Computed values

According to r²SCAN, Y2PaPO4 [R-3m] has a conventional cell volume (hexagonal axes, Z = 6) of 740.2 Å³. At the r²SCAN level, Al2AsN [Cm] shows a cell volume (16 atoms) of 249.9 Å³. According to GGA-PBEsol, cubic perovskite lithium barium fluoride has a unit cell volume of 61.86 Å³ and a number of formula units Z of 1. At the r²SCAN level, PbFCl-type strontium fluorochloride shows a conventional cell volume of 118.7 Å³, a number of atoms in the cell of 6 and a volume per atom of 19.78 Å³. At the r²SCAN level, MgGa2 [Imma] shows a conventional cell volume (12 atoms) of 221.8 Å³ and a volume per atom of 18.48 Å³. According to r²SCAN, calcite-type zinc carbonate has a unit cell volume (hexagonal axes) of 280.2 Å³, a number of formula units Z of 6 and a volume per atom of 9.339 Å³. At the GGA-PBEsol level, ordered Cd0.5Zn0.5S [R3m] shows a unit cell volume (hexagonal axes) of 263.5 Å³ and a number of atoms in the cell of 12. According to HSEsol, Li4BaTe3 (lithium barium telluride) [P4/mmm] has a cell volume (8 atoms) of 204.0 Å³ and a volume per atom of 25.50 Å³. According to GGA-PBE, HfZrTiN3 [Imm2] has a volume of the conventional unit cell of 134.8 Å³ and a number of atoms in the cell of 12. According to GGA-PBE, Cs4TiS4 (cesium titanium sulfide) [P-43m] has a unit-cell volume (Z = 1) of 349.7 Å³. At the r²SCAN level, the Zr-Ni-Au-Al compound ZrNiAuAl [P-3m1] shows a conventional cell volume of 131.9 Å³ and a number of atoms in the cell of 8. According to DFT-LDA, fcc lead has a unit cell volume of 115.6 Å³, a number of atoms in the cell of 4 and a volume per atom of 28.90 Å³. At the r²SCAN level, ZrNbMoN5 (zirconium niobium molybdenum nitride) [P21/c] shows a volume of the unit cell of 425.3 Å³ and a number of formula units Z of 4. At the r²SCAN level, the Y-Mg-Zr compound YMg5Zr4 [Cmmm] shows a cell volume of 479.8 Å³, a number of formula units Z of 2 and a volume per atom of 23.99 Å³. According to rev-vdW-DF2, Sb4Te3 [R3m] has a volume of the unit cell (hexagonal axes, 21 atoms) of 695.5 Å³. At the MACE-MPA-0 (machine-learned potential) level, NbC [P3m1] (remark: doubtful: it relaxed to a cell whose proportions differ from the given one's by over 8%) shows a unit-cell volume of 128.6 Å³ and a number of formula units Z of 5. At the GGA-PBE level, Sc2AlN3 (scandium aluminum nitride) [P-3m1] shows a cell volume V of 63.08 Å³ and a number of atoms in the cell of 6. According to r²SCAN, the Ru-Ir-Zn compound Ru2Ir2Zn [P-3m1] has a volume of the unit cell (5 atoms) of 68.95 Å³ and a volume per atom of 13.79 Å³. According to r2SCAN+rVV10, Cu2Mo2S5 [P312] has a volume of the unit cell of 921.2 Å³, a number of atoms in the cell of 54 and a volume per atom of 17.06 Å³. At the r²SCAN level, the Co-Zn-Ga compound CoZnGa [P4/nmm] shows a unit cell volume of 76.02 Å³ and a number of atoms in the cell of 6. At the r2SCAN+rVV10 level, Ba2CeZrS6 (barium cerium zirconium sulfide) [P21/c] shows a unit-cell volume of 531.6 Å³ and a number of atoms in the cell of 20. At the r²SCAN level, RbAuS (rubidium gold sulfide) [P-6m2] shows a unit-cell volume of 80.43 Å³ and a number of atoms in the cell of 3. At the GGA-PBEsol level, L12 ScPt3 [Pm-3m] shows a cell volume V of 61.72 Å³ and a number of formula units Z of 1. At the r2SCAN+rVV10 level, Mn5Fe2S8 [I-4m2] shows a volume of the unit cell of 621.6 Å³ and a number of atoms in the cell of 30. At the r²SCAN level, Ba2MgS2Cl2 [I4/mmm] shows a unit cell volume of 389.3 Å³ and a number of atoms in the cell of 14. According to DFT-LDA, TaWAl2 [Pm] has a conventional cell volume of 61.34 Å³, a number of formula units Z of 1 and a volume per atom of 15.34 Å³. At the r²SCAN level, HfIrSi2 (hafnium iridium silicide) [Pmn21] shows a unit cell volume (Z = 2) of 120.8 Å³. According to r²SCAN, Ba3Zr2O6 (barium zirconium oxide) [I4/mmm] has a unit-cell volume (Z = 2) of 385.0 Å³. At the GGA-PBEsol level, BaLaAgO4 [I4mm] shows a unit cell volume of 212.2 Å³ and a number of formula units Z of 2. At the BEEF-vdW level, KAu2SbSe4 [I-42m] (remark: doubtful: it relaxed to a cell whose proportions differ from the given one's by over 8%) shows a cell volume of 482.2 Å³ and a number of atoms in the cell of 16. According to PET-MAD-S 1.6 (machine-learned potential), the Ca-Pt-Ag compound CaPt4Ag [F-43m] has a unit cell volume of 428.5 Å³, a number of atoms in the cell of 24 and a volume per atom of 17.85 Å³. At the rVV10 level, Zr2TaSe4STe [Cm] shows a conventional cell volume of 458.9 Å³ and a number of atoms in the cell of 18.